Simulation summary

Task: estimate the DFT-r2SCAN result for SrAu₃Be (#129).
Answer: permittivity at 633 nm (ε1) -9.5 and permittivity at 633 nm (ε2) 19

Q: What does r²SCAN+rVV10 give for La3SbSe2 (P-3m1)?
A: The permittivity at 633 nm (ε1) is 3.6 and the permittivity at 633 nm (ε2) is 5.3.

Task: estimate the DFT-r2SCAN result for La6Ru2Zn (C2/m).
Answer: permittivity at 633 nm (ε1) -1.6 and permittivity at 633 nm (ε2) 24

Q: What does DFT-r2SCAN give for Mg₂Ag₇Sn₂Sb (#65)?
A: The permittivity at 633 nm (ε1) is -10 and the permittivity at 633 nm (ε2) is 18.

Task: estimate the r²SCAN+rVV10 result for AuSnGeAs (#160).
Answer: permittivity at 633 nm (ε1) 3.3 and permittivity at 633 nm (ε2) 14

Q: What does DFT-r2SCAN give for TiIn₂ (#65)?
A: The permittivity at 633 nm (ε1) is 3.6 and the permittivity at 633 nm (ε2) is 23.

Task: estimate the DFT-r2SCAN result for Y₂Pt₃CuSi₄ (#115).
Answer: permittivity at 633 nm (ε1) -4.4 and permittivity at 633 nm (ε2) 10

Task: estimate the DFT-r2SCAN result for Sr₃Sn₄ (#63).
Answer: permittivity at 633 nm (ε1) 5.0 and permittivity at 633 nm (ε2) 22

Task: estimate the DFT-r2SCAN result for Ru5RhAl6 (Cmmm).
Answer: permittivity at 633 nm (ε1) -2.0 and permittivity at 633 nm (ε2) 4.4

Q: What does DFT-r2SCAN give for Ca₂Pd₅Zn₂Bi (#127)?
A: The permittivity at 633 nm (ε1) is -5.7 and the permittivity at 633 nm (ε2) is 18.

Task: estimate the DFT-r2SCAN result for Au2Zn8In (C2/m).
Answer: permittivity at 633 nm (ε1) -24 and permittivity at 633 nm (ε2) 27

Q: What does DFT-r2SCAN give for EuAgSeF (#129)?
A: The permittivity at 633 nm (ε1) is 5.9 and the permittivity at 633 nm (ε2) is 0.69.

Q: What does DFT-r2SCAN give for hcp Zn?
A: The permittivity at 633 nm (ε1) is -14 and the permittivity at 633 nm (ε2) is 58.

Q: What does DFT-r2SCAN give for BaAu₈Zn₄ (#139)?
A: The permittivity at 633 nm (ε1) is -19 and the permittivity at 633 nm (ε2) is 16.

Task: estimate the DFT-r2SCAN result for CaY5Zn6 (Cmmm).
Answer: permittivity at 633 nm (ε1) 2.0 and permittivity at 633 nm (ε2) 17

Q: What does DFT-r2SCAN give for Y₂FeRu₃ (#166)?
A: The permittivity at 633 nm (ε1) is -9.9 and the permittivity at 633 nm (ε2) is 29.

Task: estimate the DFT-r2SCAN result for Y₂Rh₄AlGe₃ (#115).
Answer: permittivity at 633 nm (ε1) -1.1 and permittivity at 633 nm (ε2) 14

Task: estimate the DFT-r2SCAN result for Pd₅Pt₆Cu (#71).
Answer: permittivity at 633 nm (ε1) -22 and permittivity at 633 nm (ε2) 21

Task: estimate the DFT-r2SCAN result for SrPd₂B₂C (#139).
Answer: permittivity at 633 nm (ε1) 5.6 and permittivity at 633 nm (ε2) 16

Task: estimate the DFT-r2SCAN result for La2Pd2GeAs (P-6m2).
Answer: permittivity at 633 nm (ε1) 0.86 and permittivity at 633 nm (ε2) 12

Q: What does DFT-r2SCAN give for LaAuAl6 (P4/mmm)?
A: The permittivity at 633 nm (ε1) is 2.5 and the permittivity at 633 nm (ε2) is 23.

Q: What does DFT-r2SCAN give for Na4HgTl3 (P-4m2)?
A: The permittivity at 633 nm (ε1) is -17 and the permittivity at 633 nm (ε2) is 31.

Q: What does DFT-r2SCAN give for Ca₅ScIn₆ (#71)?
A: The permittivity at 633 nm (ε1) is -7.4 and the permittivity at 633 nm (ε2) is 19.

Task: estimate the DFT-r2SCAN result for Ti₃Rh (#223).
Answer: permittivity at 633 nm (ε1) -13 and permittivity at 633 nm (ε2) 28